Within r2SCAN+rVV10, CdGaSbTe (space group R3m) is found to have a lattice thermal conductivity along a at 300 K by the Boltzmann equation in r2SCAN of 7.38 W/(m K), a lattice thermal conductivity along b at 300 K by the Boltzmann equation in r2SCAN of 7.38 W/(m K), a lattice thermal conductivity along c at 300 K by the Boltzmann equation in r2SCAN of 5.85 W/(m K), a free path beyond which half of the heat is carried at 300 K by the Boltzmann equation in r2SCAN of 52.2 nm, a mean lattice thermal conductivity with one isotope of each element at 300 K by the Boltzmann equation in r2SCAN of 7.00 W/(m K) and a share of the heat-carrying phonons' scattering that is by four-phonon collisions at 300 K by the Boltzmann equation in r2SCAN of 21.0 %.

Within HSE, Mg on In's site next to Sn on In's site in bixbyite In2O3 (space group Ia-3) is found to have a net spin moment (charge +1) of 1 μB and a net spin moment (charge 0) of 0 μB.